r2SCAN shifted to the HSE06 gap predicts that KF (Pm-3m) has a direct absorption onset at α = 10 μm⁻¹ of 9.77 eV, a linear absorption coefficient (direct transitions, 589 nm) of 0.00 per μm and a limiting efficiency of a 0.5-micrometre-thick solar cell based on the direct absorption spectrum of 0.0 %. r2SCAN with HSE06's shift gives melt-quenched amorphous Si0.9Mg0.1O1.051N0.566 (remark: a learned potential made the glass) a calculated Tauc gap of 5.36 eV and an index of refraction (n) for 633 nm light of 1.669. r2SCAN+rVV10 with HSE06 band edges gives an O dopant on a Te site in Cs2Te3 (Cmc21) (site 8b at 0.25 0.33 0.85, in the growth that favours it most) a formation energy ΔE_f with the Fermi level at the center of the bandgap of 1.14 eV. DFT-r2SCAN gives Ca4Bi4O8IBr3 (Cm) a volume per atom of 20.4 Å^3/atom. DFT-r2SCAN predicts that Rh6IrAl (P4/mmm) has a CIE 1976 lightness of 90, a colour parameter a* of 0.00, a color parameter b* of 5 and a metric chroma C*_ab of 5. DFT-HSE06 predicts that TaFe2B (Cmcm) has a calculated energy gap of 0.00 eV. r2SCAN+U gives TlNiTc2O8 (C2/m) an electron occupation of the 6s subshell per thallium atom of 1.9, a Tl 6s-band center vs. E_F (occupied states) of -4.86 eV, an electron occupation of the 6p subshell per thallium atom of 0.4, a Tl 6p-band center vs. E_F (occupied states) of -5.78 eV, an electron occupation of the 3d subshell per nickel atom of 8.2 and a Ni 3d-band center vs. E_F (occupied states) of -4.58 eV. DFT-HSE06 predicts that Pt7Co (I4/mmm) (on the lattice of Rh7Co) has a density of states N(E) averaged over approximately E_F ± 0.4 eV of 0.726 states/eV per atom and a maximum spin magnetic moment on a single atom of 2.494 μB. DFT-PBEsol predicts that a (001)-oriented Zn11Sn3Ge4Sb2Te10 surface (I-4m2) has a γ_surf of 0.45 J/m^2. DFT-r2SCAN predicts that LiRhGa5 (P4/mmm) has a ratio of absorption cross-section to particle volume for a small sphere suspended in water at wavelengths of 400 to 700 nm of 13 μm²/μm³ and a ratio of absorption cross-section to particle volume for a small sphere suspended in water at wavelengths of 700 to 1350 nm of 3.8 μm²/μm³. r2SCAN+rVV10 gives C2H8Cl2MnN4O2 (Iba2) a largest sphere-integrated spin magnetic moment of 4.13 μB, a mean spin splitting ⟨ΔE_s⟩ of the filled bands (topmost 1 eV) of 0.013 eV, a splitting between spin-up and spin-down bands averaged over the bottom 1 eV of empty states of 0.007 eV and an altermagnetic stabilisation energy, min E_other − min E_AM of -0.1 meV per magnetic atom. r2SCAN+U gives CuGaCrO4 (C2221) a first-neighbor distance r(Ga–O) of 1.84 Å, a first-neighbor distance r(Cu–O) of 1.95 Å and a first-neighbor distance r(Cr–O) of 1.96 Å.